First-principles data

bcc In was studied in PET-OMAD-S (machine-learned potential), where its conventional cell volume (2 atoms) equals 51.67 Å³.

Pd in Cmcm was studied in MEAM (force field), where its conventional cell volume (4 atoms) equals 61.66 Å³.

Within LDA, CsKCa$_{2}$Sb$_{2}$ (cesium potassium calcium antimonide) in P4mm is found to have a volume of the conventional unit cell (6 atoms) of 229.4 Å³.

TiSiC$_{2}$ in R3m was studied in GGA-PBEsol, where its cell volume V (hexagonal axes, 12 atoms) equals 139.0 Å³.

intermetallic MoRu$_{2}$IrAl$_{2}$ in I4mm was studied in r²SCAN, where its volume of the unit cell equals 329.3 Å³, its number of formula units Z equals 4 and its volume per atom equals 13.72 Å³.

PbSrZr2O6 in R3m was studied in SevenNet-0 (machine-learned potential), where its unit cell volume (hexagonal axes, Z = 3) equals 452.5 Å³.

Within r²SCAN+rVV10, Pd$_{5}$TlTe (palladium thallium telluride) in P4/mmm is found to have a conventional cell volume (Z = 1) of 124.1 Å³ and a volume per atom of 17.73 Å³.

intermetallic AgAuSn in R$\bar{3}$m was studied in r²SCAN-L, where its unit-cell volume (hexagonal axes, Z = 6) equals 400.8 Å³ and its volume per atom equals 22.27 Å³.

Within r²SCAN+D3(BJ), CdI2-type HfS$_{2}$ is found to have a conventional cell volume (3 atoms) of 66.55 Å³ and a volume per atom of 22.18 Å³.

intermetallic V$_{2}$W in I4/mmm was studied in r²SCAN, where its volume of the unit cell equals 84.45 Å³ and its number of formula units Z equals 2.

Within r²SCAN+rVV10, C$_{21}$H$_{23}$NO$_{5}$S in P1 is found to have a cell volume V (Z = 1) of 487.1 Å³.

MnKF$_{2}$Cl$_{2}$ in P4/mmm was studied in r²SCAN, where its unit cell volume (Z = 1) equals 120.5 Å³.

Within HSEsol, Ag$_{2}$SiTe$_{2}$Se in Cmc2$_{1}$ is found to have a volume of the unit cell of 658.1 Å³ and a number of atoms in the cell of 24.

AuCu I was studied in r²SCAN, where its cell volume V equals 29.06 Å³ and its number of atoms in the cell equals 2.

Ru$_{7}$Si$_{4}$ (ruthenium silicide) in P$\bar{6}$m2 was studied in rSCAN, where its cell volume (Z = 1) equals 155.3 Å³.

intermetallic Sr$_{13}$Pt$_{2}$ in P$\bar{1}$ was studied in r²SCAN, where its conventional cell volume (Z = 1) equals 744.5 Å³ and its volume per atom equals 49.63 Å³.